Calculated properties

A self-trapped electron in SrWON2 (P1) was studied in r2SCAN (remark: no self-trapped carrier was found), where its energy gain upon self-trapping equals 0.00 eV.

tetragonal GaAu$_{3}$Ba (P4/nmm, tetragonal) was studied in r2SCAN, where its electronic DOS at the Fermi energy equals 0.23 per eV per atom.

The (120) surface of Ag2CdGeS4 (Pmn21) was studied in r2SCAN+rVV10 (remark: perhaps lowered by a distortion), where its specific surface energy equals 0.37 J/m^2.

Within HSE06+D3, rhombohedral La$_{2}$Te$_{2}$S (R$\bar{3}$m, rhombohedral) is found to have an average volume per atom of 35.6 Å³ per atom.

Within r2SCAN+rVV10 with HSE06 band edges, Sr incorporated on the Ag sublattice (SrAg) in orthorhombic AgK$_{2}$Sb (Cmcm, orthorhombic) (in the growth environment that most promotes this defect) (remark: further charges may be stable) is found to have an E$_{form}$ at the VBM (q = +1) of 0.64 eV and an E$_{form}$ at the VBM (q = -1) of 3.97 eV.

Mn2Sb2O7 (Fd-3m) was studied in r2SCAN+U, where its m*$_{DOS}$ (electrons) equals 0.31 m₀, its effective density of states at the conduction band edge at 300 K equals 4.4e+18 per cm³, its energy of the next same-spin conduction band above the lowest conduction band equals 1.79 eV, its hole effective mass equals 14 m₀, its hole DOS effective mass equals 7.1 m₀ and its effective density of states in the valence band at 300 K equals 4.7e+20 per cm³.

Within r2SCAN+U, orthorhombic V$_{3}$YBa$_{2}$O$_{8}$ (Pmmm, orthorhombic) is found to have a ρ of 5.86 g/cm3.

Within HISS, hexagonal Rh$_{3}$CaGe$_{2}$ (P6/mmm, hexagonal) (uniaxial strain ∥ [0001]: -3%) is found to have an average volume per atom of 16.8 Å³ per atom.

rhombohedral Ga$_{3}$ZnCu$_{3}$ (R$\bar{3}$m, rhombohedral) was studied in r2SCAN, where its K$_{0}$ equals 106 GPa.

cubic PtIrScZn (F$\bar{4}$3m, cubic) was studied in PET-MAD-S 1.6 (machine-learned potential) (remark: without LO-TO splitting), where its highest Γ-point phonon frequency equals 269 cm⁻¹.

Sc3Fe7Al2 (R-3m) was studied in r2SCAN, where its Sc 3d projected DOS at the Fermi level (states/eV per Sc atom) equals 0.33, its Fe 3d projected DOS at the Fermi level (states/eV per Fe atom) equals 0.59 and its Al 3p projected DOS at the Fermi level (states/eV per Al atom) equals 0.31.

rhombohedral iridium (Ir) (R$\bar{3}$m, rhombohedral) was studied in r2SCAN, where its absorptive part of the interband relative permittivity at 0.5 eV equals 48, its absorptive part of the interband relative permittivity at 0.75 eV equals 52, its absorptive part of the interband relative permittivity at 1 eV equals 47, its absorptive part of the interband relative permittivity at 1.25 eV equals 44, its absorptive part of the interband relative permittivity at 1.5 eV equals 47 and its absorptive part of the interband relative permittivity at 2 eV equals 36.

In the lab, Nb (Im-3m) shows a mean surface energy of 2.1 J/m² (high temperature, printed temperature unit doubtful). Within r2SCAN, niobium metal (Nb) is found to have an elongation of the equilibrium morphology of 1, an equilibrium crystal shape (ECS) flatness of 1, a percentage of total facet area from the dominant form in the equilibrium morphology of 54.4 %, an area-weighted mean surface energy from the Wulff construction of 2.30 J/m^2, an energy of formation for a particle 5 nanometres in size of 0.322 eV/atom and a sphericity of the equilibrium crystal shape of 0.96.

Within HSE12, tetragonal W$_{4}$VNb$_{5}$ (P4/mmm, tetragonal) is found to have a calculated E$_{gap}$ of 0.00 eV.

cubic GaMg$_{23}$Y$_{6}$ (Fm$\bar{3}$m, cubic) was studied in r2SCAN, where its formation energy per atom equals -0.13 eV/atom.

monoclinic Cr$_{2}$O$_{5}$P (C2/c, monoclinic) (at 300 kelvin) was studied in r2SCAN+U, where its median heat-carrier MFP equals 16 nm, its thermal-conductivity-weighted median phonon group velocity equals 3.6 km/s and its κ-weighted median phonon relaxation time equals 4.4 ps.